Compound	Space group	Functional	Result
MnCo4Al2In	Pmmm	DFT (PBEsol)	unit cell volume (8 atoms) 96.78 Å³
Na4PNI2	P3m1	PET-MAD-S 1.6 (machine-learned potential)	conventional cell volume (8 atoms) 206.7 Å³
YAgS2	R-3m	DFT (r2SCAN)	unit cell volume (hexagonal axes) 257.2 Å³; number of atoms in the cell 12; volume per atom 21.43 Å³
Tl2Sn2S3	C2/m	DFT (PBEsol)	unit-cell volume (14 atoms) 360.6 Å³
CdZnS2	R3m	HISS	unit cell volume (hexagonal axes) 533.5 Å³; number of formula units Z 6
ordered Na0.5Li0.5TaS2	P-3m1	PET-OMAD-S (machine-learned potential)	volume of the conventional unit cell (8 atoms) 130.6 Å³
Mg2ZnS2Se	Cmc21	DFT (PBEsol)	volume of the unit cell (Z = 4) 540.6 Å³
CSi7	Amm2	GFN1-xTB (tight binding)	volume of the unit cell 305.3 Å³; number of formula units Z 2
MgTi2Tc	Fm-3m	DFT (r2SCAN)	volume of the unit cell 259.2 Å³; number of atoms in the cell 16; volume per atom 16.20 Å³
NaCdClBr2	P21/m	DFT (r2SCAN)	cell volume V 281.4 Å³; number of atoms in the cell 10
Au2SiSb	R-3m	DFT (PBEsol)	volume of the conventional unit cell (hexagonal axes, Z = 3) 236.4 Å³
HfInSe2	R-3m	SevenNet-l3i5 (machine-learned potential)	unit cell volume (hexagonal axes, 12 atoms) 328.4 Å³
monoclinic sodium hydroxide	-	DFT (PBEsol)	volume of the unit cell 62.47 Å³; number of formula units Z 2
SrBi2S4	R-3m	r2SCAN+rVV10+SOC	cell volume V (hexagonal axes) 556.0 Å³; number of atoms in the cell 21
Ga4InAl2N7	R3m	PET-MAD-S 1.6 (machine-learned potential)	unit cell volume (hexagonal axes, Z = 3) 399.0 Å³
CsCaBr2Cl	I4/mmm	r2SCAN+rVV10	unit cell volume (40 atoms) 1372 Å³
Ta2O5	Cmmm	DFT (PBE)	volume of the unit cell (14 atoms) 198.0 Å³
metacinnabar (mercury sulfide)	-	r2SCAN+D3(BJ)	conventional cell volume 206.0 Å³; number of formula units Z 4
Cu2Au8Sn	C2/m	DFT (r2SCAN)	volume of the conventional unit cell 374.9 Å³; number of atoms in the cell 22
α-PbO2-type titanium dioxide	-	DFT (PBEsol)	unit cell volume 121.7 Å³; number of formula units Z 4
In3Ga2AlP6	C2	r2SCAN+D3(BJ)	cell volume (Z = 2) 542.8 Å³; volume per atom 22.62 Å³
rhombohedral molybdenum diboride	-	DFT (PBE)	unit-cell volume (hexagonal axes, 18 atoms) 165.4 Å³
LiHfCu4	F-43m	PET-OMAD-S (machine-learned potential)	cell volume 321.1 Å³; number of formula units Z 4
SbGaAlN3	Cc	DFT (PBEsol)	volume of the conventional unit cell 315.9 Å³; number of atoms in the cell 24